Calculated properties

[LDA] Cu5In in P-62m: conventional cell volume (6 atoms) = 74.65 Å³
[r2SCAN] pyrochlore-type tungsten(VI) oxide: conventional cell volume = 1076 Å³, number of formula units Z = 16
[r2SCAN] La3Ag3Sb4 in I-43d: conventional cell volume (40 atoms) = 1070 Å³
[SevenNet-0 (machine-learned potential)] BaCaZr2O6 in P4/mmm: conventional cell volume (10 atoms) = 149.1 Å³
[AM05] AuAlSe2 in I-42d: conventional cell volume (16 atoms) = 391.1 Å³
[r2SCAN+D3(BJ)] trigonal PtSSe in P-3m1, No. 164: conventional cell volume = 237.6 Å³, number of atoms in the cell = 12
[PBEsol] Ga5N3As2 in R3m: conventional cell volume (hexagonal axes, 30 atoms) = 461.8 Å³
[MS-B86bl] tetragonal RhPdYGe2 in I-4m2, No. 119: conventional cell volume = 177.2 Å³, number of formula units Z = 2, volume per atom = 17.72 Å³
[PBEsol] FeSi-type chromium monosilicide: conventional cell volume = 94.55 Å³, number of formula units Z = 4
[PBEsol] trigonal Rh3Mn2P in P-3m1, No. 164: conventional cell volume (Z = 1) = 78.54 Å³
[r2SCAN] monoclinic GeSiO4 in P2_1, No. 4: conventional cell volume = 184.7 Å³, number of formula units Z = 2, volume per atom = 15.39 Å³
[PBEsol] triclinic V3CuO8 in P-1, No. 2: conventional cell volume = 297.4 Å³, number of atoms in the cell = 24
[PBEsol] tetragonal SnPb3S4 in P4/mmm, No. 123: conventional cell volume = 201.9 Å³, number of formula units Z = 1, volume per atom = 25.23 Å³
[HSE06] orthorhombic PdCuBa4Si6 in Fmm2, No. 42: conventional cell volume = 1222 Å³, number of formula units Z = 4
[r2SCAN+U+rVV10] K3Mn2InCl9 in P-3m1: conventional cell volume = 399.0 Å³, number of atoms in the cell = 15, volume per atom = 26.60 Å³
[r2SCAN] trigonal NbTaHfC3 in P3m1, No. 156: conventional cell volume (6 atoms) = 69.43 Å³
[r2SCAN] rhombohedral Li3Be2PO4F4 in R3, No. 146: conventional cell volume (hexagonal axes, 126 atoms) = 1278 Å³
[PBEsol] tetragonal InAl3 in I4/mmm, No. 139: conventional cell volume = 149.1 Å³, number of formula units Z = 2
[PBEsol] orthorhombic AuRbO2 in Cmcm, No. 63: conventional cell volume = 343.0 Å³, number of atoms in the cell = 16, volume per atom = 21.44 Å³
[PBEsol] monoclinic PtIrSi2 in P2_1/m, No. 11: conventional cell volume (Z = 2) = 116.1 Å³
[SevenNet-l3i5 (machine-learned potential)] InAsS3Se in P1: conventional cell volume = 173.1 Å³, number of formula units Z = 1
[SevenNet-l3i5+D3(BJ) (machine-learned potential)] rhombohedral Ti2CaBaO6 in R3m, No. 160: conventional cell volume (hexagonal axes) = 372.2 Å³, number of formula units Z = 3, volume per atom = 12.41 Å³
[SevenNet-0 (machine-learned potential)] tetragonal In2CO in I-42d, No. 122: conventional cell volume = 265.8 Å³, number of atoms in the cell = 16
[WC] tetragonal Cu2LiNaSe2 in P4mm, No. 99: conventional cell volume = 105.5 Å³, number of formula units Z = 1